crystal; symmetry; case; functional; result
Nb8Sn; I4/mmm; (110) surface, 13.9 Å film; DFT-r2SCAN; density of states within about 0.2 eV of the Fermi level 1.158 states/eV per atom
WC-type ZrS; -; +1% (10-10) biaxial strain; GFN1-xTB (tight binding); "density of states within about 0.2 eV of the Fermi level 1.464 states/eV per atom; mean Fermi velocity 0.627 10⁵ m/s; energy relative to the unstrained cell 1.672 meV/atom; mean in-plane stress, positive in tension 1.217 GPa"